DFT results

| Crystal | Space group | Functional | Result |
|---|---|---|---|
| Ag2CuRhCl6 | P1, no. 1 | r2SCAN+rVV10 | average Bader charge of Ag 0.60 e; average Bader charge of Cu 0.71 e; average Bader charge of Rh 0.99 e; average Bader charge of Cl -0.48 e |
| Fr2KYF6 | Fm-3m, no. 225 | r²SCAN | average Bader charge of Fr 0.93 e; average Bader charge of K 0.89 e; average Bader charge of Y 2.35 e; average Bader charge of F -0.85 e |
| FrCeCuS3 | Cmcm, no. 63 | r2SCAN+rVV10 | average Bader charge of Fr 0.83 e; average Bader charge of Ce 1.92 e; average Bader charge of Cu 0.48 e; average Bader charge of S -1.08 e |
| CaIrCuSi2 | I-4m2, no. 119 | r²SCAN | average Bader charge of Ca 1.40 e; average Bader charge of Ir -1.85 e; average Bader charge of Cu -0.13 e; average Bader charge of Si 0.29 e |
| Mo2RuAl | Immm, no. 71 | r²SCAN | average Bader charge of Mo -0.01 e; average Bader charge of Ru -1.67 e; average Bader charge of Al 1.68 e |
| LaCoSi3 | I4mm, no. 107 | r²SCAN | average Bader charge of La 1.48 e; average Bader charge of Co -0.82 e; average Bader charge of Si -0.22 e |
| Y6Te5Se | C2/m, no. 12 | r2SCAN+rVV10 | average Bader charge of Y 1.61 e; average Bader charge of Te -1.52 e; average Bader charge of Se -2.09 e |
| SrCu6Sn6 | Immm, no. 71 | r²SCAN | average Bader charge of Sr 1.25 e; average Bader charge of Cu -0.13 e; average Bader charge of Sn -0.08 e |
| Fe2Ge3O8 | C2/m | r2SCAN+U | average Bader charge of Fe 1.50 e; average Bader charge of Ge 2.51 e; average Bader charge of O -1.32 e |
| SrRh2Zn9 | I41/amd, no. 141 | r²SCAN | average Bader charge of Sr 1.37 e; average Bader charge of Rh -0.91 e; average Bader charge of Zn 0.05 e |
| Ga2Al2GeO8 | C2/m | r²SCAN | average Bader charge of Ga 1.95 e; average Bader charge of Al 2.59 e; average Bader charge of Ge 2.56 e; average Bader charge of O -1.46 e |
| Ba3Sc2Sb4 | C2/m, no. 12 | r2SCAN+rVV10 | average Bader charge of Ba 1.32 e; average Bader charge of Sc 1.53 e; average Bader charge of Sb -1.75 e |
| Cs2PdAt2Cl4 | I4/mmm, no. 139 | r2SCAN+rVV10 | average Bader charge of Cs 0.86 e; average Bader charge of Pd 0.64 e; average Bader charge of At -0.05 e; average Bader charge of Cl -0.57 e |
| C18H10Cl2N2O2 | P-1 | r2SCAN+rVV10 | average Bader charge of C 0.21 e; average Bader charge of H 0.18 e; average Bader charge of O -1.24 e; average Bader charge of N -1.31 e; average Bader charge of Cl -0.26 e |
| Ca3CuAu | C2/m, no. 12 | r²SCAN | average Bader charge of Ca 1.17 e; average Bader charge of Cu -1.45 e; average Bader charge of Au -2.06 e |
| C17H15N3OS | P-1 | r2SCAN+rVV10 | average Bader charge of C 0.18 e; average Bader charge of H 0.05 e; average Bader charge of O -1.15 e; average Bader charge of N -0.96 e; average Bader charge of S 0.18 e |
| AuBi2 | Fm-3m, no. 225 | r2SCAN+rVV10 | average Bader charge of Au -0.72 e; average Bader charge of Bi 0.36 e |
| Cr4SbSe8 | R-3m, no. 166 | r²SCAN | average Bader charge of Cr 1.23 e; average Bader charge of Sb 1.18 e; average Bader charge of Se -0.76 e |
| NbVO4 | Cmm2, no. 35 | r2SCAN+U | average Bader charge of Nb 2.86 e; average Bader charge of V 2.03 e; average Bader charge of O -1.22 e |
| MgZr3Cu4 | I4/mmm, no. 139 | r²SCAN | average Bader charge of Mg 1.55 e; average Bader charge of Zr 1.30 e; average Bader charge of Cu -1.36 e |
| Cs2Rh3S4 | Fmmm | r2SCAN+rVV10 | average Bader charge of Cs 0.80 e; average Bader charge of Rh 0.33 e; average Bader charge of S -0.65 e |
| calcium diazenide | I4/mmm, no. 139 | r²SCAN | average Bader charge of Ca 1.52 e; average Bader charge of N -0.76 e |
| NaTlCaBr6 | P-31c | r2SCAN+rVV10 | average Bader charge of Na 0.88 e; average Bader charge of Tl 1.18 e; average Bader charge of Ca 1.56 e; average Bader charge of Br -0.60 e |
| PtGa5 | P21/m, no. 11 | r²SCAN | average Bader charge of Pt -1.38 e; average Bader charge of Ga 0.28 e |
| SrYGaS4 | P21/m | r²SCAN | average Bader charge of Sr 1.59 e; average Bader charge of Y 2.06 e; average Bader charge of Ga 1.28 e; average Bader charge of S -1.23 e |
| PdCuZn6 | R-3m, no. 166 | r²SCAN | average Bader charge of Pd -0.69 e; average Bader charge of Cu -0.24 e; average Bader charge of Zn 0.16 e |
| elpasolite (dipotassium sodium hexafluoroaluminate) | - | r²SCAN | average Bader charge of K 0.90 e; average Bader charge of Na 0.90 e; average Bader charge of Al 2.63 e; average Bader charge of F -0.89 e |
| Y2TiS5 | Pnma, no. 62 | r²SCAN | average Bader charge of Y 2.02 e; average Bader charge of Ti 1.86 e; average Bader charge of S -1.18 e |
| Ca5Mg4Ag | P4/mmm, no. 123 | r²SCAN | average Bader charge of Ca 1.22 e; average Bader charge of Mg -1.13 e; average Bader charge of Ag -1.61 e |
| CuZn2WO6 | P1, no. 1 | r2SCAN+U | average Bader charge of Cu 1.26 e; average Bader charge of Zn 1.38 e; average Bader charge of W 3.20 e; average Bader charge of O -1.20 e |
| Pd14PtZn | Amm2 | r²SCAN | average Bader charge of Pd -0.02 e; average Bader charge of Pt -0.32 e; average Bader charge of Zn 0.64 e |
| YPd7Ga2 | I4/mmm | r²SCAN | average Bader charge of Y 1.74 e; average Bader charge of Pd -0.43 e; average Bader charge of Ga 0.64 e |